{"formula": "(11-20)-oriented MgAu₂ZnAl surface", "sg": "P3m1", "case": "film thickness 8.9 Å", "xc": "HSE", "remark": "doubtful", "density of states within about 0.2 eV of the Fermi level [states/eV per atom]": 0.220}
{"formula": "RhCuAl2", "sg": "P4/mmm", "xc": "GGA-PBEsol", "formation energy [eV/atom]": -0.65}
{"formula": "AgZn₂InTe₄", "sg": "I-4", "xc": "MPB, on r2SCAN with the gap of HSE06", "shortest wavelength at which a waveguide's dispersion is anomalous [nm]": 1201}
{"formula": "UNpO₅", "sg": "C2/c", "xc": "r²SCAN", "magnetic moment [μB/atom]": 0.00}
{"formula": "NaYO₂", "sg": "C2/c", "xc": "r²SCAN", "hole mass (along b) [m_e]": 3.5, "hole mass (at 13° from c) [m_e]": 4.2, "hole mass (at 13° from the normal to the bc plane) [m_e]": 6.0}
{"formula": "NaLiGe₂Br₆", "sg": "C2/c", "xc": "r2SCAN+rVV10", "mean Bader charge (Na) [e]": 0.87, "mean Bader charge (Li) [e]": 0.91, "mean Bader charge (Ge) [e]": 1.01, "mean Bader charge (Br) [e]": -0.63}
{"formula": "K₂WO₄", "sg": "C2/m", "xc": "r²SCAN", "electron density of states mass [m_e]": 0.61, "effective density of conduction states at 300 K [per cm³]": 1.2e+19, "distance to the next conduction band [eV]": 0.25, "hole mass [m_e]": 4.0, "hole density of states mass [m_e]": 3.6, "effective density of valence states at 300 K [per cm³]": 1.7e+20}
{"formula": "La₂CuFeO₆", "sg": "C2/m", "xc": "r2SCAN+U", "electrons per atom (filled shells, Fe 3d)": 5.6, "band centre from the valence band top (filled shells, Fe 3d) [eV]": -5.90, "electrons per atom (filled shells, O 2p)": 4.9, "band centre from the valence band top (filled shells, O 2p) [eV]": -2.89}
{"formula": "Mg₂TeSe", "sg": "R3m", "xc": "DD-RSH-CAM with spin-orbit coupling", "theoretical band gap [eV]": 3.07}
{"formula": "GdOs₂CP", "sg": "Cmcm", "xc": "r²SCAN", "rms displacement at 298 K (Gd, a) [Å]": 0.066, "rms displacement at 298 K (Gd, b) [Å]": 0.067, "rms displacement at 298 K (Gd, c) [Å]": 0.066, "rms displacement at 298 K (Os, a) [Å]": 0.071, "rms displacement at 298 K (Os, b) [Å]": 0.056, "rms displacement at 298 K (Os, c) [Å]": 0.072}
{"formula": "SD-Li₂PO₂N", "xc": "r²SCAN", "remark": "signs depend on the cell's orientation", "second-harmonic coefficient (d32) [pm/V]": -0.68, "second-harmonic coefficient (d31) [pm/V]": -0.35, "second-harmonic coefficient (d33) [pm/V]": 0.33}
{"formula": "AgZn₂WO₆", "sg": "P2₁/c", "xc": "r²SCAN", "hole mass (along b) [m_e]": 1.8, "hole mass (at 5° from a) [m_e]": 7.0, "hole mass (at 5° from the normal to the ab plane) [m_e]": 15}
{"formula": "Y₄CS₃", "sg": "I4/mmm", "xc": "r²SCAN", "shear modulus [GPa]": 70, "Young's modulus [GPa]": 170}
{"formula": "CrPt₇", "sg": "Fm-3m", "xc": "vdW-DF2", "remark": "doubtful: it includes the strain energy of another functional's geometry", "formation energy [eV/atom]": 0.03}
{"formula": "WMnIr2", "sg": "P4/mmm", "xc": "r²SCAN", "site moments (W) [μB]": -0.60, "site moments (Mn) [μB]": 2.73, "site moments (Ir) [μB]": -0.17}
{"formula": "NdPS₄", "sg": "I4₁/acd", "xc": "r²SCAN", "field gradient Vzz (P) [×10²¹ V/m²]": -0.31, "field gradient's asymmetry (P)": 0.79}
{"formula": "BaLaZn₂Ga₂", "sg": "P-3m1", "xc": "HSE", "lowest optical phonon at the zone centre (negative if imaginary) [cm⁻¹]": 49.89}
{"formula": "GaS", "sg": "C2/m", "case": "temperature: 300 K", "xc": "r2SCAN+rVV10", "frequency below which heat is carried in 100 nm grains (50%) [cm-1]": 76, "frequency below which heat is carried in 100 nm grains (90%) [cm-1]": 130}
{"formula": "Pr₂NiO₄", "sg": "I4/mmm", "xc": "HSE", "remark": "4f levels left out", "theoretical least direct gap [eV]": 3.05}
{"formula": "Li₂Sr₂AsP", "sg": "P-6m2", "xc": "HSE", "theoretical band gap [eV]": 1.97}
{"formula": "Sc₂Fe₂C₃", "sg": "C2/m", "xc": "r²SCAN", "resistivity times mean free path along worst axis [×10⁻¹⁶ Ω m²]": 60.9}
{"formula": "TlSbF₆", "sg": "C2/m", "case": "+1% (001) biaxial strain, out-of-plane dimension fixed", "xc": "GGA-PBEsol", "theoretical smallest direct gap [eV]": 4.423}
{"formula": "GaN/AlₓGa₁₋ₓN (x = 0.1875) heterostructure, (0001) orientation, at the in-plane lattice constant of GaN", "xc": "HSE06 with spin–orbit coupling", "remark": "this method failed a lab check: barrier for holes", "hole barrier from the first layer into the second [eV]": 0.148}
{"formula": "BaMg₂SbBi", "sg": "P3m1", "xc": "GGA-PBEsol", "remark": "doubtful", "static dielectric constant": 18.0}